DFT results

Compound; Symmetry; System; experimental value; Functional; Remark; Result
AgBeAuO₄; Cmme; -; -; DFT-HSE06; -; calculated E_gap 1.54 eV
FeNiPt6; P4/mmm; -; -; DFT-r2SCAN; -; "net magnetization 0.62 T; spin polarization at the Fermi level -12 %"
C₃₂H₂₈MnO₁₀; P1̄; -; -; r2SCAN+rVV10 shifted to the HSE06 gap; -; "calculated absorption onset relative to the band gap 0.32 eV; direct absorption onset at α = 10 μm⁻¹ 3.46 eV; linear absorption coefficient (direct transitions, 589 nm) 0.00 per μm; limiting efficiency of a 0.5-micrometre-thick solar cell based on the direct absorption spectrum 4.3 %"
Sr₃GeO₅; P4/ncc; Sr interstitial, under the most favorable growth conditions for the defect; -; r2SCAN with HSE06 band edges; further charges may be stable; "formation energy at the VBM for charge state +1 2.79 eV; formation energy at the VBM for charge state 0 5.78 eV"
Mn₂RuIr; P4/mmm; -; -; DFT-r2SCAN; -; "C_abs/V of a small sphere in water (400–700 nm) 6.8 μm²/μm³; C_abs/V of a small sphere in water (700–1350 nm) 3.3 μm²/μm³"
TeSe₂; R3̄m; -; -; r2SCAN+SOC; The undoped crystal's own electrons and holes change the coefficient by 10 μV/K or more up to 10¹⁹ per cm³ at 300 K, up to 10²⁰ at 600 K and up to 10²⁰ at 900 K, and the second set's often at heavier doping and lower temperature too. Those values, of which some even have their sign reversed, hang on the gap, and on giving electrons and holes the same relaxation time. r2SCAN usually makes a gap too narrow. HSE06 gives these bands a gap of 0.25 eV; "a-axis electrical conductivity per relaxation time σ/τ of the undoped material at 300 K 0.18 ×10¹⁸ per Ω m s; a-axis electrical conductivity per relaxation time σ/τ of the undoped material at 600 K 1.6 ×10¹⁸ per Ω m s; a-axis electrical conductivity per relaxation time σ/τ of the undoped material at 900 K 4.5 ×10¹⁸ per Ω m s; undoped electrical conductivity over relaxation time along the c axis at 300 K 0.16 ×10¹⁸ per Ω m s; undoped electrical conductivity over relaxation time along the c axis at 600 K 0.98 ×10¹⁸ per Ω m s; undoped electrical conductivity over relaxation time along the c axis at 900 K 2.2 ×10¹⁸ per Ω m s"
FrMnBr₃; P6₃/mmc; -; -; r2SCAN+U+rVV10; -; Mn-site μ_spin magnitude (incl. SOC) 4.54 μ_B
Rb2NaVOF5; I4mm; -; -; r2SCAN+U; without LO-TO splitting; highest phonon wavenumber at q = 0 (without LO–TO splitting) 927 cm⁻¹
(100)-oriented Hg₂SnS₂Br₂ surface; P2₁/c; outermost layer Br, subsurface SnS; -; r2SCAN+rVV10; -; surface energy σ 0.28 J m⁻²
(110)-oriented cubic spinel CuIn₅S₈ surface; -; outermost layer a half-occupied layer of In₂S₄, subsurface CuIn₃S₄, from the bulk band edges; -; DFT-r2SCAN; -; surface ionization potential 5.77 eV
Ga₅N₂As₃; R3m; 12 GPa; -; MACE-MPA-0 (machine-learned potential); -; softest optical mode frequency at q = 0 (negative if unstable) 31.12 cm⁻¹
NaGeSbO5; C2/c; at 300 K; -; DFT-r2SCAN; -; "phonon frequency at which cumulative κ_lat reaches 50% of the total 57 cm⁻¹; phonon frequency at which cumulative κ_lat reaches 90% of the total 264 cm⁻¹"
CsHg₂S₂Br; Pmmn; -; -; r2SCAN+rVV10; -; "E above hull 80 meV per atom; E_coh 2.42 eV/atom; crystal density 6.11 g/cm3; ΔHf (incl. SOC) -0.774 eV/atom"
PdGaF₅; Immm; -; -; DFT-r2SCAN; -; "per-atom electron population of the occupied F(2p) states 5.6; normalized first moment of the occupied F 2p projected density of states about the VBM -3.70 eV"
Co3B; Cmcm; -; "Co3B (orthorhombic, Pnma): density 8.13 g/cm³; Co3B (amorphous): Young's modulus 176.5 GPa (293 K), Poisson's ratio 0.34 (293 K)"; DFT-r2SCAN; -; "modulus of rigidity 108 GPa; elastic modulus (E) 281 GPa; Poisson's ratio 0.31; crystal density 8.48 g/cm3; bulk modulus 242 GPa; universal elastic anisotropy (AU) 0.68"
RuIr; P6̄m2; Ir-site Ni (next to 12 Ir), 25% Ni doping; -; DFT-r2SCAN; doubtful: the average over energy may be far from the value at the Fermi level itself, and can even change the other way; DOS within ~0.4 eV of EF 0.952 states/eV per atom
LiNb₆Cl₁₉; Pmma; missing Li atom, under the most favorable growth conditions for the defect; -; r2SCAN+rVV10 with HSE06 band edges; -; formation energy (EF = Eg/2) 0.46 eV
MgS₀.₁₂₅Se₀.₀₆₂₅Te₀.₈₁₂₅/MgTe, pseudomorphic on MgS₀.₁₂₅Se₀.₀₆₂₅Te₀.₈₁₂₅(001); -; -; -; HSE06+SOC; -; "conduction band step from MgS₀.₁₂₅Se₀.₀₆₂₅Te₀.₈₁₂₅ to MgTe 0.254 eV; valence band step from MgTe to MgS₀.₁₂₅Se₀.₀₆₂₅Te₀.₈₁₂₅ -0.101 eV; calculated Eg(MgS₀.₁₂₅Se₀.₀₆₂₅Te₀.₈₁₂₅) 2.87 eV; calculated Eg(MgTe) 3.02 eV"
HfS₂; -; Hf-site Ti in a sheet, 25% Ti doping; -; DFT-HSE06; -; ionization potential 6.89 eV
Ba3Er2Cu2PtO10; C2/m; -; -; DFT-r2SCAN; -; "per-axis rms displacement of Ba atoms from equilibrium at 298 K 0.085 Å; per-axis rms displacement of Er atoms from equilibrium at 298 K 0.065 Å; per-axis rms displacement of Cu atoms from equilibrium at 298 K 0.072 Å; per-axis rms displacement of Pt atoms from equilibrium at 298 K 0.056 Å; per-axis rms displacement of O atoms from equilibrium at 298 K 0.085 Å"
Ti₄AgAl₅; P4/mmm; -; -; DFT-r2SCAN; -; ΔEf -0.38 eV/atom
Fe₂Pt; Fd3̄m; -; -; DFT-r2SCAN; -; "absorptive part of the interband relative permittivity at 0.5 eV 52; absorptive part of the interband relative permittivity at 0.75 eV 20; absorptive part of the interband relative permittivity at 1 eV 21; absorptive part of the interband relative permittivity at 1.25 eV 22; absorptive part of the interband relative permittivity at 1.5 eV 24; absorptive part of the interband relative permittivity at 2 eV 22"
La2BiInO7; Imma; electrons; -; r2SCAN+SOC; -; "highest power factor normalised by the relaxation time at 300 K 2.6 ×10¹⁰ W/(m K² s); highest power factor normalised by the relaxation time at 600 K 7.0 ×10¹⁰ W/(m K² s); highest power factor normalised by the relaxation time at 900 K 12 ×10¹⁰ W/(m K² s)"
SrHfZn4; P6/mmm; -; -; DFT-r2SCAN; -; "dip position in the reflection spectrum 600 nm; reflectance at the dip 50 %"